{"compound": "Ce₃Si₆N₁₁", "space_group": "P4bm", "method": "r2SCAN shifted to the HSE06 gap", "threshold energy for direct absorption of 1 per micrometer [eV]": 3.58, "calculated absorption onset relative to the band gap [eV]": 0.05, "threshold energy for direct absorption of 10 per micrometer [eV]": 6.47, "direct absorption coefficient at 589 nm [per μm]": 0.00, "ideal solar conversion efficiency of a 0.5 micron thick PV cell without phonon-assisted absorption [%]": 0.9}
{"compound": "ZnHgSrF₆", "space_group": "P3̄1c", "method": "r2SCAN shifted to the HSE06 gap", "threshold energy for direct absorption of 1 per micrometer [eV]": 5.50, "calculated absorption onset relative to the band gap [eV]": 0.57, "threshold energy for direct absorption of 10 per micrometer [eV]": 6.84, "direct absorption coefficient at 589 nm [per μm]": 0.00, "ideal solar conversion efficiency of a 0.5 micron thick PV cell without phonon-assisted absorption [%]": 0.0}
{"compound": "GdCl₄", "space_group": "C2/m", "method": "r2SCAN+rVV10 shifted to the HSE06 gap", "threshold energy for direct absorption of 1 per micrometer [eV]": 4.77, "calculated absorption onset relative to the band gap [eV]": 0.09, "threshold energy for direct absorption of 10 per micrometer [eV]": 5.86, "direct absorption coefficient at 589 nm [per μm]": 0.00, "ideal solar conversion efficiency of a 0.5 micron thick PV cell without phonon-assisted absorption [%]": 0.0}
{"compound": "Mg₃Tl₂Cl₈", "space_group": "C2/m", "method": "r2SCAN+rVV10 shifted to the HSE06 gap", "threshold energy for direct absorption of 1 per micrometer [eV]": 5.39, "calculated absorption onset relative to the band gap [eV]": 0.26, "threshold energy for direct absorption of 10 per micrometer [eV]": 5.61, "direct absorption coefficient at 589 nm [per μm]": 0.00, "ideal solar conversion efficiency of a 0.5 micron thick PV cell without phonon-assisted absorption [%]": 0.0}
{"compound": "InAuBa₂O₄", "space_group": "P4/mmm", "method": "r2SCAN shifted to the HSE06 gap", "threshold energy for direct absorption of 1 per micrometer [eV]": 3.37, "calculated absorption onset relative to the band gap [eV]": 0.60, "threshold energy for direct absorption of 10 per micrometer [eV]": 4.57, "direct absorption coefficient at 589 nm [per μm]": 0.00, "ideal solar conversion efficiency of a 0.5 micron thick PV cell without phonon-assisted absorption [%]": 1.5}
{"compound": "ZnMg₂CaF₈", "space_group": "Cmmm", "method": "r2SCAN shifted to the HSE06 gap", "threshold energy for direct absorption of 1 per micrometer [eV]": 8.93, "calculated absorption onset relative to the band gap [eV]": 0.76, "threshold energy for direct absorption of 10 per micrometer [eV]": 9.60, "direct absorption coefficient at 589 nm [per μm]": 0.00, "ideal solar conversion efficiency of a 0.5 micron thick PV cell without phonon-assisted absorption [%]": 0.0}
{"compound": "delafossite CuPrO₂", "method": "r2SCAN shifted to the HSE06 gap", "remark": "4f levels left out", "threshold energy for direct absorption of 1 per micrometer [eV]": 3.83, "calculated absorption onset relative to the band gap [eV]": 0.12, "threshold energy for direct absorption of 10 per micrometer [eV]": 4.02, "direct absorption coefficient at 589 nm [per μm]": 0.00, "ideal solar conversion efficiency of a 0.5 micron thick PV cell without phonon-assisted absorption [%]": 0.2}
{"compound": "Li2Cr2O7·2H2O", "space_group": "Cc", "method": "r2SCAN shifted to the HSE06 gap", "threshold energy for direct absorption of 1 per micrometer [eV]": 4.31, "calculated absorption onset relative to the band gap [eV]": 0.02, "threshold energy for direct absorption of 10 per micrometer [eV]": 4.39, "direct absorption coefficient at 589 nm [per μm]": 0.00, "ideal solar conversion efficiency of a 0.5 micron thick PV cell without phonon-assisted absorption [%]": 0.0}